Simulation summary

Li6SrIr [R-3m] / r²SCAN / density: 3.15 g/cm³ / energy above competing phases: 116 meV/atom / cohesive energy: 2.29 eV/atom / states at Fermi level: 0.47 per eV per atom
V4O4(OH) [Cm] / r²SCAN+U / density: 5.01 g/cm³ / energy above competing phases: 62 meV/atom / states at Fermi level: 0.31 per eV per atom
Mn3Si2 [I4/mmm] / r²SCAN / density: 5.21 g/cm³ / cohesive energy: 3.91 eV/atom / states at Fermi level: 0.558 per eV per atom
Ga2Rh2La [P4/nmm] / r²SCAN+rVV10 / density: 8.64 g/cm³ / energy above competing phases: 14 meV/atom / cohesive energy: 5.27 eV/atom / states at Fermi level: 0.46 per eV per atom
potassium chromite [R-3m] / r²SCAN+U / density: 4.26 g/cm³ / energy above competing phases: -66 meV/atom
ZrS2I2 [C2/m] / rev-vdW-DF2 / density: 4.37 g/cm³ / energy above competing phases: 16 meV/atom
GeAsSe [Pnna] / r²SCAN+rVV10 / density: 4.88 g/cm³ / energy above competing phases: -23 meV/atom / cohesive energy: 3.48 eV/atom [measured: density = 5.03 g/cm³ (X-ray density, X-ray diffraction)]
CrBiRb5O3 [P2_1/m] / r²SCAN / density: 3.62 g/cm³ / cohesive energy: 3.15 eV/atom
Ca4S3O [Pm-3m] / PBEsol / density: 2.750 g/cm³ / mean distance to the nearest neighbour: 2.740 Å / lattice constant a: 5.480 Å / mean distance from O to its 6 nearest neighbours: 2.740 Å / mean distance from S to its 6 nearest neighbours: 2.740 Å
CuInGeS4 [I-4] / r²SCAN+rVV10 / density: 4.11 g/cm³ / energy above competing phases: 2 meV/atom / cohesive energy: 3.85 eV/atom [measured: CuInGeS4 (tetragonal): density = 4.0777 g/cm³ (calculated from lattice parameters, X-ray)]
SnCaK2Te4 [I-42m] / r²SCAN+rVV10 / density: 4.42 g/cm³ / energy above competing phases: 31 meV/atom / cohesive energy: 3.27 eV/atom
Zn8PdNi7 [P4/mmm], no spin / r²SCAN / density: 9.09 g/cm³ / cohesive energy: 3.31 eV/atom / states at Fermi level: 0.249 per eV per atom
Ir3Zr [P6_3/mmc] / PBEsol / density: 18.10 g/cm³ / mean distance to the nearest neighbour: 2.738 Å / lattice constant a: 5.601 Å / lattice constant c: 4.511 Å / mean distance from the Ir site to its 12 nearest neighbours: 2.783 Å
MnNbAsO2 [Ama2] / r²SCAN / density: 5.49 g/cm³ / cohesive energy: 5.36 eV/atom
Mn3MgNa4As4 [P-42m] / PBE / density: 3.84 g/cm³ / energy above competing phases: 31 meV/atom / cohesive energy: 2.89 eV/atom
TiCeGeH [P4/nmm] / PBE / density: 6.43 g/cm³ / energy above competing phases: -24 meV/atom / cohesive energy: 4.57 eV/atom / states at Fermi level: 1.71 per eV per atom